Calculated properties

Crystal	Symmetry	Theory	Result
In2LiAsS2	#119	r²SCAN	cell volume 294.8 Å³; number of atoms in the cell 12; volume per atom 24.57 Å³
ZnZr2N	#194	r²SCAN	cell volume 130.3 Å³; number of atoms in the cell 8; volume per atom 16.29 Å³
PdPbO2	#74	rev-vdW-DF2	cell volume (16 atoms) 244.8 Å³
Bi2Ag	#164	HSE06	cell volume (Z = 1) 85.52 Å³
Y2ZnNi3	R-3m	TM	cell volume (hexagonal axes) 282.7 Å³; number of formula units Z 3
UPS	I4mm	r²SCAN	cell volume 489.1 Å³; number of formula units Z 8; volume per atom 20.38 Å³
Zn2CO3S	#14	r²SCAN+rVV10	cell volume (56 atoms) 751.5 Å³
VS2	#186	LDA	cell volume (6 atoms) 94.20 Å³
ZrHf3S8	#8	r²SCAN+D3(BJ)	cell volume 541.7 Å³; number of formula units Z 2; volume per atom 22.57 Å³
GaAl3Zn4Rh4Ir4	#111	PBEsol	cell volume 212.1 Å³; number of formula units Z 1
Ta2VO7	Cc	r²SCAN+U+rVV10	cell volume (Z = 4) 448.4 Å³
Ga2In3As3Sb2	#160	r²SCAN	cell volume (hexagonal axes) 862.8 Å³; number of atoms in the cell 30; volume per atom 28.76 Å³
NiHf5	#123	r²SCAN	cell volume 120.4 Å³; number of formula units Z 1
MoW3N4	#25	PBE	cell volume 82.77 Å³; number of formula units Z 1; volume per atom 10.35 Å³
Cu2AgFrS2	#12	PBEsol	cell volume 340.7 Å³; number of atoms in the cell 12
AgInSnO4	Pmc21	SevenNet-l3i5 (machine-learned potential)	cell volume (14 atoms) 193.5 Å³